* HfSe5 (space group Cmcm): r2SCAN+D4 sliding energy barrier 2.50 meV Å⁻², sliding energy barrier (higher value if there are two interlayer gaps) 2.50 meV Å⁻²